Crystal; Symmetry; Theory; Result
ordered Mg0.25Cd0.75Se; P-43m; DFT-r2SCAN; "lowest ω_opt(Γ) (< 0 if imaginary) 42.14 cm⁻¹; isotropically averaged linear thermal expansion coefficient (TEC) at room temperature 4.731 ×10⁻⁶ K⁻¹; heat-capacity-weighted average of the mode Grüneisen parameters at room temperature 0.520; heat capacity Cp at room temperature 47.68 J/(mol K); S_298.15 80.42 J/(mol K)"
K2ThNpTe4; P2/m; r2SCAN+rVV10; "cohesive energy of the solid 4.29 eV atom⁻¹; density of states at the Fermi energy 0.56 per eV per atom; bare electronic specific heat coefficient γ 10.56 mJ/(mol K²); mass per unit volume 6.07 g cm⁻³; energy of formation including the spin-orbit interaction -1.373 eV atom⁻¹"